Calculated properties

Calculations on InSbSe (space group No. 12) with r²SCAN+rVV10 yield a D_calc of 6.15 g/cm3, a ΔE vs. competing phases of 87 meV/atom, an E_coh per atom of 3.06 eV atom⁻¹ and a Fermi-level density of states of 0.28 per eV per atom.